Crystal & Space group & Functional & Energy above hull [meV/atom] & Cohesive energy [eV/atom] & States at Fermi level [per eV per atom] & Unenhanced Sommerfeld coefficient [mJ/(mol K²)] & Density [g/cm³] \\
\hline
La2Ni5Cu5 & Pmmm & r²SCAN & 0.0 & 4.43 & 0.38 & 10.7 & 8.46 \\